Calculated properties

Compound, Space group, Theory, Volume-normalised absorption cross-section of a small spherical particle in water over 400–700 nm [μm²/μm³], Volume-normalised absorption cross-section of a small spherical particle in water over 700–1350 nm [μm²/μm³]
ScMg4Pt15, P4/mmm, DFT-r2SCAN, 12, 4.4
Hf2MoGa5, I4/mmm, DFT-r2SCAN, 13, 4.5
CdPaI2F6, Cmmm, r2SCAN+rVV10, 30, 1.1
ScGa2, P6/mmm, DFT-r2SCAN, 12, 4.5
Y4Bi2PTe, P2/m, r2SCAN+rVV10, 10, 6.0
Sc4BiSb3, I4/mmm, r2SCAN+rVV10, 12, 4.3
ScNiPtGa, P-6m2, DFT-r2SCAN, 18, 5.9
CaCu2P4, Fddd, DFT-r2SCAN, 7.3, 2.7